formula	symmetry	case	functional	remark	work function [eV]
Pt$_4$CoFe$_5$(110)	Pmmm, No. 47	8.6 Å thick film	DFT-PBEsol	-	5.12
La2AlGe2	C2/c	(31-1) surface	r²SCAN+rVV10	-	3.56
Ru$_7$Ta(10$\bar{1}$1)	P$\bar{6}$m2, No. 187	terminated by 2 Ru over TaRu	DFT-r2SCAN	-	4.46
LaPt2Si2	P4/nmm	(111) surface	DFT-r2SCAN	-	3.92
Au$_4$RhSc$_5$(110)	P4/mmm, No. 123	4.7 Å thick film	DFT-PBEsol	-	3.67
WTa$_2$	-	(110)-cut slab, ~9 Å slab cut parallel to {611} of the cubic parent structure, with Mo occupying the outermost W sites	DFT-HSE06	-	3.53
V$_6$SiSb(110)	Pm$\bar{3}$, No. 200	terminated by SiSb over V	DFT-r2SCAN	-	4.65
ZrTi2O	Cmmm	(001) surface	DFT-r2SCAN	-	3.67
Rh$_2$SrF$_{11}$(110)	I4/mcm, No. 140	terminated by F (out of Rh$_2$F$_4$) over RhF$_4$	DFT-r2SCAN	-	7.40
PtEuAs(001)	I4$_1$md, No. 109	terminated by half a plane of Pt over Eu	DFT-r2SCAN	-	3.57
ScTaRu2	P4/mmm	(101) surface, ending in Sc over Ru	DFT-r2SCAN	-	3.48
Cr$_2$YbSi$_2$(100)	I4/mmm, No. 139	7.4 Å thick film	PBEsol+SOC	doubtful	4.16
CaMg5Sn6	C2/m	(010) surface, 21.5 Å film	rev-vdW-DF2	-	4.05
Ru$_5$Ta$_3$B$_2$(110)	P4/mbm, No. 127	terminated by 2 Ru over Ta$_2$Ru$_2$B$_2$	DFT-r2SCAN	-	4.01
Ru$_2$Mg$_3$(111)	P4$_1$32, No. 213	terminated by 3 Mg over 3 Ru	DFT-r2SCAN	-	3.98
Zr2IrZn	Fm-3m	(211) surface	DFT-r2SCAN	-	3.85
Fe$_3$Mn$_5$(110)	Cmmm, No. 65	terminated by Mn over Fe	DFT-r2SCAN	-	3.74
Mo$_3$Ti(010)	Cmmm, No. 65	9.0 Å thick film	WC	-	4.65
Sc$_5$GeS$_5$(101)	C2/m, No. 12	-	r²SCAN+rVV10	-	3.80
WSnS4	Cm	sheet, 1 layer	rMS-RPBEl	-	5.82
ScSbSe	-	(110) film, about 11 Å thick (on the ordered crystal's own axes)	DFT-PBEsol	-	3.76
PdIrLa$_2$As$_2$O$_2$(100)	P$\bar{4}$m2, No. 115	terminated by LaPdAsO over LaIrAsO	DFT-r2SCAN	-	3.32
Zr$_2$MgN(10$\bar{1}$1)	R$\bar{3}$m, No. 166	terminated by Mg over Zr	DFT-r2SCAN	-	3.70
TiAgIn	-	(11-20) film, about 9 Å thick, with Au for the outermost Ag	DFT-r2SCAN	-	4.56